First-principles data

| Crystal | Space group | Method | Result |
|---|---|---|---|
| Zr2Si (dizirconium silicide) | I4/mcm | a learned potential, harmonic, on a structure that the potential relaxed and DFT didn't | lowest Γ-point optical phonon frequency from a machine-learned potential (negative if imaginary) 150 1/cm; MLIP highest zone-center phonon frequency without the non-analytical correction 339 1/cm; lowest cell-doubling zone-boundary phonon frequency (MLIP, imaginary modes shown as negative) 104 1/cm; frequency of the most unstable phonon mode with a machine-learned interatomic potential (negative, or 0 if all modes are stable) 0 1/cm; upper limit of the phonon spectrum predicted by an ML potential 340 1/cm; first moment of the normalised phonon DOS from a machine-learned potential 213 1/cm |
| MgCoC | P3m1 | PET-OMat, harmonic, on a structure that the potential relaxed and DFT didn't | lowest Γ-point optical phonon frequency from a machine-learned potential (negative if imaginary) -22 1/cm; MLIP highest zone-center phonon frequency without the non-analytical correction 1581 1/cm; lowest cell-doubling zone-boundary phonon frequency (MLIP, imaginary modes shown as negative) -22 1/cm; upper limit of the phonon spectrum predicted by an ML potential 1614 1/cm |